formula  space group  system  functional  substitutional energy [eV]
NiCu₂Sn₄  R3̄m, no. 166  iron on the copper site, 1 of 8 replaced  DFT (PBEsol)  0.2